Calculated properties

r2SCAN shifted to the HSE06 gap gives Y$_2$HgOsO$_8$ in Cmmm a n$_a$(589 nm) of 3.32, a refractive index for 589 nm light polarised parallel to the b-axis of 3.13 and an index of refraction for c-polarized light (589 nm) of 4.32.